## sphalerite ZnTe, carriers: holes, per-atom: 0.1
r²SCAN results
superconducting critical temperature T_c at a hole concentration of 0.1 per atom in r2SCAN: 0.0 K
superconducting T_c from an anisotropic r2SCAN calculation at a hole concentration of 0.1 per atom: 0.0 K
r2SCAN electron-phonon coupling constant λ at a doping of 0.1 holes per atom: 0.27
ω_log (r2SCAN, 0.1 holes/atom): 9.2 meV